First-principles data

With r²SCAN, we obtain for a (2 2 1) slab of potassium triselenide (space group Cmc2₁, orthorhombic) a surface energy of 0.2 J/m².
With r²SCAN, we obtain for the (102) surface of γ-TiCu (space group P4/nmm) a surface energy of 2.1 J/m².
Calculations on a (1 1 6) slab of AgIn₂SbTe₂ (space group I4̄m2, tetragonal) (top layer AgIn₂SbTe₂, then AgIn₂SbTe₂) with r2SCAN+rVV10 yield a surface energy of 0.4 J/m².
Calculations on a (112̄0) slab of CoFeNi₃ (space group R3m, rhombohedral) (7.4 Å film) with r²SCAN yield a surface energy of 2.4 J/m².
Calculations on a (1 0 0) slab of Au₈InSn₂ (space group C2/m, monoclinic) (14.7 Å film) with HSE (remark: doubtful: it includes the strain energy of another functional's geometry) yield a surface energy of 0.5 J/m².
Calculations on a (101̄3) slab of Nb₃O₆Sc (space group P6₃22, hexagonal) with r²SCAN (remark: may be polar) yield a surface energy of 1.9 J/m².
Calculations on the (102) surface of B4As3P (space group I-42m) with r²SCAN yield a surface energy of 1.7 J/m².
With r²SCAN, we obtain for a (3 1 0) slab of Al₂C₅Li₂N₁₀Zn (space group C222₁, orthorhombic) (remark: may be polar) a surface energy of 0.7 J/m².
With r²SCAN, we obtain for the (001) surface of BaPd2In (space group Pmmn) a surface energy of 0.5 J/m².
Calculations on the (10-10) surface of Mg3Au (space group P-3c1) (ending in Mg over MgAu) with r²SCAN yield a surface energy of 0.9 J/m².
With r²SCAN, we obtain for a (1 0 1̄) slab of NiScSi₂Ti (space group C2/m, monoclinic) (no spin) a surface energy of 1.9 J/m².
With GGA-PBEsol, we obtain for a (112̄0) slab of AgLuSn (space group P6₃mc, hexagonal) (9.2 Å film) a surface energy of 1.3 J/m².
With r2SCAN+rVV10, we obtain for a (1 0 0) slab of Mg₃Se₄Zn (space group P4̄3m, cubic) (top layer a half layer of Mg, then 2 Se) a surface energy of 1.0 J/m².
Calculations on a (1 0 0) slab of Fe₇Ni₅ (space group P4/mmm, tetragonal) with r²SCAN yield a surface energy of 2.5 J/m².
Calculations on the (10-10) surface of Zr6SiB11 (space group P-62m) with r²SCAN yield a surface energy of 2.8 J/m².
Calculations on the (100) surface of ZrNiZn4 (space group Pmma) (no spin) with r²SCAN yield a surface energy of 1.5 J/m².
With r2SCAN+rVV10, we obtain for a (3 3 1) slab of OsPtSc₂ (space group Fm3̄m, cubic) a surface energy of 2.4 J/m².
With TM, we obtain for the (001) surface of IrAsTe (space group P21/c) (9.3 Å film) (remark: doubtful: it includes the strain energy of another functional's geometry) a surface energy of 1.1 J/m².
With r²SCAN, we obtain for a (0 1 0) slab of α-PbO2-type germanium dioxide (top layer 2 O, then Ge) a surface energy of 1.6 J/m².
Calculations on a (1 1 0) slab of Ba₂CaIrO₆ (space group Fm3̄m, cubic) with r²SCAN yield a surface energy of 1.1 J/m².
With r²SCAN, we obtain for a (101̄1) slab of CdHf₂N₂Sc (space group P6₃/mmc, hexagonal) a surface energy of 1.7 J/m².
With r²SCAN, we obtain for a (101̄1) slab of BaGe₇P₁₂ (space group R3̄, rhombohedral) (top layer a half layer of Ba, then Ge) a surface energy of 0.7 J/m².
With r²SCAN, we obtain for a (0 1 0) slab of ammonium beryllium phosphate (space group Pna2₁, orthorhombic) (top layer H, then O, H and N) a surface energy of 0.5 J/m².
With PET-MAD-S 1.6 (machine-learned potential), we obtain for the (11-20) surface of MoPd3 (space group R-3m) (11.0 Å film) a surface energy of 2.0 J/m².